crystal & space group & case & theory & result \\
\hline
orthorhombic AgBSSe & #24 & - & SG4 & average electron effective mass 0.31 mₑ \\
monoclinic K$_{2}$ThSeS$_{2}$ & #12 & - & r2SCAN+rVV10 & number of electrons in occupied 3p states per K atom 6.0; K 3p-band center vs. VBM (occupied states) -12.47 eV; number of electrons in occupied 6d states per Th atom 2.3; number of electrons in occupied 5f states per Th atom 0.6; Th 5f-band center vs. VBM (occupied states) -0.61 eV; number of electrons in occupied 4p states per Se atom 4.9 \\
V(CO3)2 & C2/c & - & r2SCAN+U & heat of formation -1.72 eV atom⁻¹ \\
TbMoO4Cl & C2/m & - & DFT-r2SCAN & m$_{e}$* (DOS) 1.5 mₑ; 300 K effective density of conduction-band states N$_{C}$ 4.6e+19 cm^-3; energy offset of the second conduction band from the first 0.36 eV; effective mass of a hole (m*$_{h}$) 1.7 mₑ; hole DOS mass m$_{dh}$ 9.7 mₑ; effective density of states in the valence band at 300 K 7.6e+20 cm^-3 \\
orthorhombic Cs$_{2}$MnSnTe$_{4}$ & #70 & - & r2SCAN+rVV10 & max. atomic-sphere spin moment m$_{s}$ 4.37 μ_B \\
monoclinic La$_{2}$PtSi$_{2}$ & #12 & - & DFT-r2SCAN & stiffness matrix element C$_{11}$ 131 GPa; stiffness matrix element C$_{12}$ 52.6 GPa; stiffness matrix element C$_{13}$ 57.9 GPa; stiffness matrix element C$_{22}$ 149 GPa; stiffness matrix element C$_{23}$ 53.7 GPa; stiffness matrix element C$_{33}$ 132 GPa \\
Ca2Co3Au & R-3m & +2% biaxial strain in the (10-10) plane, other dimensions held & DFT-HSE06 & theoretical E$_{g}$ 0.00 eV \\
orthorhombic Cu$_{2}$ZnSiS$_{4}$ & - & platinum on the zinc site, 1 in every 4 substituted & DFT-PBEsol & substitutional energy 2.29 eV \\
orthorhombic Ba$_{2}$AgSn$_{3}$ & #69 & - & DFT-r2SCAN & optical dielectric constant (real part, 633 nm) 4.4; imaginary permittivity ε″ at 633 nm 19 \\
rhombohedral MgB & #166 & - & G0W0 from r2SCAN & G0W0 electron lifetime at 2 eV 7.9 fs; electron inelastic mean free path λ at 2 eV in the G0W0 approximation 9.0 nm; electron inelastic mean free path λ at 5 eV in the G0W0 approximation 2.2 nm; inelastic lifetime τ of 2 eV holes in the G0W0 approximation 5.4 fs; hole IMFP at 2 eV (G0W0) 4.7 nm \\
orthorhombic Rb$_{2}$ZnTe$_{2}$ & #72 & - & r2SCAN with spin–orbit coupling & SOC-induced valence-band spin splitting 0.00 meV; valence-band spin-splitting coefficient α 0.00 eV Å; spin-orbit-induced spin splitting in the conduction band 0.00 meV; CB spin-splitting coefficient α 0.00 eV Å \\
monoclinic BiSnSe & #8 & - & r2SCAN+rVV10 & density of states at the Fermi energy 0.016 per eV per atom \\